{"compound": "La2RuPtAl2", "space_group": "Pmc21", "system": "(011) surface", "method": "RPBE", "adsorption energy of N by RPBE [eV]": -0.99}